Calculated properties

| formula | space group | system | method | result |
|---|---|---|---|---|
| F7LiNiV | No. 5 | element: Li | r²SCAN+U | mean binding energy of the Li 5.23 eV per atom; mean voltage for removing all the Li 5.23 V; swelling with the Li, against the emptied crystal -1.5 %; energy above rivals with all the Li removed 54 meV per atom; mean voltage of taking out all its Li 5.23 V |
| LiFeF4 | P21/c | element: Li | r²SCAN+U | mean binding energy of the Li 6.51 eV per atom; mean voltage for removing all the Li 6.51 V; swelling with the Li, against the emptied crystal 4.4 %; energy above rivals with all the Li removed 29 meV per atom; specific energy as a cathode for Li 1257 Wh/kg |